First-principles data

r2SCAN meta-GGA gives Au4LaBa3 in P4/mmm a total DOS at the Fermi energy calculated with SOC of 0.77 per eV per atom.
r2SCAN meta-GGA gives WTaB3 in Cmcm a total DOS at the Fermi energy calculated with SOC of 0.28 per eV per atom and a cohesive energy per atom with spin-orbit coupling (SOC) of 7.29 eV per atom.
r2SCAN meta-GGA predicts that IrCu3 in P4/nmm has a total DOS at the Fermi energy calculated with SOC of 0.40 per eV per atom and a cohesive energy per atom with spin-orbit coupling (SOC) of 4.48 eV per atom.
r2SCAN meta-GGA predicts that AuGa8 in I4/mmm has a total DOS at the Fermi energy calculated with SOC of 0.36 per eV per atom.
r2SCAN meta-GGA gives In3Au3Ba in Pmmn a total DOS at the Fermi energy calculated with SOC of 0.39 per eV per atom.
r2SCAN meta-GGA gives Co2Te5 in C2/c a total DOS at the Fermi energy calculated with SOC of 0.38 per eV per atom.